r²SCAN run on Sc3 Se2 Si1 (space group C2/c, monoclinic) finished: electrical resistivity of a square nanowire 8 nm wide at room temperature (r2SCAN, with any SOC correction) = 45.7 uOhm cm, electron Drude lifetime τD at room temperature from r2SCAN, with spin–orbit correction if any = 17.1 fs, ρph(77 K) from Ziman's formula (r2SCAN, with any SOC correction) = 2.25 uOhm cm, plasma frequency (r2SCAN, with any SOC correction) = 3.76 eV, (1/ρ)(dρ/dT) of the phonon-limited resistivity at room temperature in r2SCAN with any SOC correction = 0.386 % per K, resistivity along the most resistive direction divided by that along the least resistive (r²SCAN, any spin-orbit correction included) = 1.25
r²SCAN run on Al4 Be17 Co3 (space group P-43m, cubic), spin-orbit: if heavy finished: electrical resistivity of a square nanowire 8 nm wide at room temperature (r2SCAN, with any SOC correction) = 51.9 uOhm cm